DFT results

Ca3Ag4Al7 (space group C2/m) by r2SCAN => width of hyperbolic range 0.00 eV, mean interband ε2 from 800 to 2500 nm 49
BaMg2Ag4Zn (space group R-3m) by r2SCAN => width of hyperbolic range 0.00 eV, mean interband ε2 from 800 to 2500 nm 37
Li1 Pd2 Tl1 (space group No. 139) by r2SCAN => width of hyperbolic range 0.00 eV, mean interband ε2 from 800 to 2500 nm 19
Y3Pt2 (space group P4/mbm) by r2SCAN => width of hyperbolic range 0.00 eV, mean interband ε2 from 800 to 2500 nm 48
Hg1 Pd1 Pr1 (space group No. 189) by r2SCAN => width of hyperbolic range 0.00 eV, mean interband ε2 from 800 to 2500 nm 40
Ga2 La3 Si4 (space group No. 12) by r2SCAN => width of hyperbolic range 0.00 eV, mean interband ε2 from 800 to 2500 nm 32
Au1 Pt2 Zn7 (space group No. 156) by r2SCAN => width of hyperbolic range 0.00 eV, mean interband ε2 from 800 to 2500 nm 55
Sr4PdGa3 (space group Pmm2) by r2SCAN => width of hyperbolic range 0.00 eV, mean interband ε2 from 800 to 2500 nm 28
Cu1 Pd6 Sc5 (space group No. 71) by r2SCAN => width of hyperbolic range 0.00 eV, mean interband ε2 from 800 to 2500 nm 32
HfCu3Zn (space group P21/m) by r2SCAN => width of hyperbolic range 0.00 eV, mean interband ε2 from 800 to 2500 nm 47
Au6Zn8Ga (space group R-3) by r2SCAN => width of hyperbolic range 0.00 eV, mean interband ε2 from 800 to 2500 nm 25
Ni2 Ru1 Y6 (space group No. 71) by r2SCAN => width of hyperbolic range 0.00 eV, mean interband ε2 from 800 to 2500 nm 33
Cr1 S2 Sb1 (space group No. 166) by r2SCAN => width of hyperbolic range 0.80 eV, mean interband ε2 from 800 to 2500 nm 4.0
Na4 Pb1 (space group No. 87) by r2SCAN => width of hyperbolic range 0.00 eV, mean interband ε2 from 800 to 2500 nm 22
Ag1 Mg6 Rh2 (space group No. 164) by r2SCAN => width of hyperbolic range 0.00 eV, mean interband ε2 from 800 to 2500 nm 28
Al1 Sc2 Zr1 (space group No. 139) by r2SCAN => width of hyperbolic range 0.00 eV, mean interband ε2 from 800 to 2500 nm 36
Sc3RuPd2 (space group P4/mmm) by r2SCAN => width of hyperbolic range 0.00 eV, mean interband ε2 from 800 to 2500 nm 27
Li6CdTl5 (space group Immm) by r2SCAN => width of hyperbolic range 0.00 eV, mean interband ε2 from 800 to 2500 nm 41
LiBa2Pd4Bi3 (space group P-4m2) by r²SCAN+rVV10 => width of hyperbolic range 0.00 eV, mean interband ε2 from 800 to 2500 nm 25
BaSrPdIn (space group R3m) by r²SCAN+rVV10 => width of hyperbolic range 0.00 eV, mean interband ε2 from 800 to 2500 nm 27
ordered ZnGa₂.₅Al₂.₅ (space group No. 12) by r2SCAN => width of hyperbolic range 0.00 eV, mean interband ε2 from 800 to 2500 nm 89
Ga4 Pt1 Rh5 (space group No. 123) by r2SCAN => width of hyperbolic range 0.00 eV, mean interband ε2 from 800 to 2500 nm 38
Ag2 Ca1 Zn2 (space group No. 139) by r2SCAN => width of hyperbolic range 0.00 eV, mean interband ε2 from 800 to 2500 nm 38
Rh6 Sc5 Sn1 (space group No. 71) by r2SCAN => width of hyperbolic range 0.00 eV, mean interband ε2 from 800 to 2500 nm 43
Pd2 Rh1 Sn4 (space group No. 166) by r2SCAN => width of hyperbolic range 0.00 eV, mean interband ε2 from 800 to 2500 nm 25
As1 F1 Ru1 Sr1 (space group No. 129) by r2SCAN => width of hyperbolic range 0.26 eV, mean interband ε2 from 800 to 2500 nm 4.0
Ca2 Ni1 Zn2 (space group No. 72) by r2SCAN => width of hyperbolic range 0.00 eV, mean interband ε2 from 800 to 2500 nm 44
ordered Sr₀.₅Ca₀.₅Pd (space group No. 123) by r2SCAN => width of hyperbolic range 0.00 eV, mean interband ε2 from 800 to 2500 nm 34
Ba1 Pt1 Sn2 Zn1 (space group No. 129) by r2SCAN => width of hyperbolic range 0.00 eV, mean interband ε2 from 800 to 2500 nm 26
Al1 Ni1 Ru1 Sc1 (space group No. 47) by r2SCAN => width of hyperbolic range 0.00 eV, mean interband ε2 from 800 to 2500 nm 38
Ge1 Nb2 Ti1 (space group No. 63) by r2SCAN => width of hyperbolic range 0.00 eV, mean interband ε2 from 800 to 2500 nm 52
Ni3 Pt1 Y4 (space group No. 25) by r2SCAN => width of hyperbolic range 0.00 eV, mean interband ε2 from 800 to 2500 nm 31